{"compound": "Sr2HfMoO6", "space_group": "P21/c", "method": "r2SCAN+U", "mean on-site interatomic force constant (IFC) for Sr [N/m]": 101, "mean on-site interatomic force constant (IFC) for Hf [N/m]": 386, "mean on-site interatomic force constant (IFC) for Mo [N/m]": 449, "mean on-site interatomic force constant (IFC) for O [N/m]": 184}
{"compound": "KMgBN2", "space_group": "I-4m2", "method": "GW (G₀W₀@r2SCAN)", "calculated direct band gap [eV]": 3.123}
{"compound": "Y6ScS8", "space_group": "Fm-3m", "method": "r2SCAN", "11 component of the elastic stiffness tensor in Voigt notation [GPa]": 211, "12 component of the elastic stiffness tensor in Voigt notation [GPa]": 25.6, "44 component of the elastic stiffness tensor in Voigt notation [GPa]": 36.9}
{"compound": "PtSSe", "space_group": "P-3m1", "system": "isolated sheet, thickness of 2 layers", "method": "rev-vdW-DF2", "energy of cleavage [J/m^2]": 0.42}